Calculated properties

Task: estimate the HSE06+D3 result for orthorhombic LuBiO2Se (space group Cmcm).
Answer: magnetic moment per atom 0.00 μ_B/atom

Q: What does HSE06+D3 give for hexagonal NaLiCO3 (lithium sodium carbonate) (space group P-62m)?
A: The magnetic moment per atom is 0.00 μ_B/atom.

Q: What does BLYP give for orthorhombic MoAg2 intermetallic (space group Immm) (on the lattice of MoPt2)?
A: The magnetic moment per atom is 0.17 μ_B/atom.

Task: estimate the r2SCAN+rVV10 result for Na2Ga2As2O7 (space group P-3).
Answer: magnetic moment per atom 0.00 μ_B/atom

Task: estimate the HSE06 result for orthorhombic SnO2 (tin dioxide) (space group Imm2).
Answer: magnetic moment per atom 0.00 μ_B/atom

Task: estimate the r2SCAN+rVV10 result for cubic silver scandium selenide AgScSe2 (space group Fd-3m).
Answer: magnetic moment per atom 0.00 μ_B/atom

Task: estimate the HSE06 result for monoclinic BaReO3N (space group P21/c).
Answer: magnetic moment per atom 0.00 μ_B/atom

Q: What does r2SCAN give for monoclinic lanthanum bismuth copper sulfide LaBiCu2S4 (space group Pm)?
A: The magnetic moment per atom is 0.00 μ_B/atom.